[r²SCAN] TiHfBa2O6 (space group P4/mmm, tetragonal), gap: HSE06, wavelength: 193, thickness: 500: theoretical Kane energy at the minimum direct band gap = 0.00 eV
[r2SCAN+U] Ti2CaO4 (space group Cmcm, orthorhombic): theoretical Kane energy at the minimum direct band gap = 0.00 eV, theoretical absorption onset offset E_onset − Eg = 0.25 eV, birefringence Δn at 589 nm = 0.044, RI at 589 nm = 2.37